monoclinic C₆H₁₀N₄ in P2₁/c by r²SCAN+rVV10 → unit-cell volume 311.6 Å³, number of formula units Z 2, volume per atom 7.790 Å³
tetragonal Ni2 Pd1 Ta1 in P4/mmm by DFT (r2SCAN) → unit-cell volume (Z = 1) 52.82 Å³
ZrTa3 in Fm-3m by AM05 → unit-cell volume (16 atoms) 296.9 Å³, volume per atom 18.56 Å³
AgCuMgSnTe4 in I-4 by DFT (LDA) → unit-cell volume (Z = 2) 488.3 Å³